Simulation summary

Fe2CoGe (F-43m), +1% biaxial strain in the (110) plane
functional: PBEsol+DMFT
largest persistent d-electron local moment in the paramagnet: 2.462 μB
instantaneous d-shell moment (maximum over sites): 2.686 μB

TiNbC (P$\bar{3}$m1), ordered, space group P$\bar{3}$m1, 25% unlike pairs
functional: PBEsol+DMFT
largest persistent d-electron local moment in the paramagnet: 0.109 μB
instantaneous d-shell moment (maximum over sites): 1.696 μB
quasiparticle mass enhancement: 1.103

Cu3Au-type Mn$_3$Ge
functional: PBEsol+DMFT
largest persistent d-electron local moment in the paramagnet: 2.826 μB
instantaneous d-shell moment (maximum over sites): 3.194 μB

Pd5Ni7 (C2/m), (100) surface, 5.8 Å film
functional: PBEsol+DMFT
largest persistent d-electron local moment in the paramagnet: 0.918 μB
instantaneous d-shell moment (maximum over sites): 1.053 μB

CoAu$_3$Ni$_3$ (Imm2)
functional: PBEsol+DMFT
largest persistent d-electron local moment in the paramagnet: 1.588 μB
instantaneous d-shell moment (maximum over sites): 1.849 μB

Cs$_2$PbPdCl$_6$ (Fm$\bar{3}$m), Cu on the Pd site, 1 of 4 replaced
functional: PBEsol+DMFT
largest persistent d-electron local moment in the paramagnet: 1.326 μB
instantaneous d-shell moment (maximum over sites): 1.508 μB

Nb$_2$O$_3$ (C2/c)
functional: PBEsol+DMFT
largest persistent d-electron local moment in the paramagnet: 0.069 μB
instantaneous d-shell moment (maximum over sites): 1.507 μB

NbPdSi (Pnma)
functional: PBEsol+DMFT
largest persistent d-electron local moment in the paramagnet: 0.137 μB
instantaneous d-shell moment (maximum over sites): 1.742 μB
quasiparticle mass enhancement: 1.103

YRu$_3$AlSn (P6$_3$/mmc)
functional: PBEsol+DMFT
largest persistent d-electron local moment in the paramagnet: 0.268 μB
instantaneous d-shell moment (maximum over sites): 1.514 μB
quasiparticle mass enhancement: 1.330

VMnAl$_2$ (P4/mmm)
functional: PBEsol+DMFT
largest persistent d-electron local moment in the paramagnet: 2.372 μB
instantaneous d-shell moment (maximum over sites): 2.821 μB

Nb$_2$WTiO$_8$ (Cmmm)
functional: PBEsol+DMFT
largest persistent d-electron local moment in the paramagnet: 0.132 μB
instantaneous d-shell moment (maximum over sites): 1.418 μB
quasiparticle mass enhancement: 1.083

LiMgPdSn-type CrFeCoGe, (001)-plane biaxial strain: +0.8%
functional: PBEsol+DMFT
largest persistent d-electron local moment in the paramagnet: 2.215 μB
instantaneous d-shell moment (maximum over sites): 2.791 μB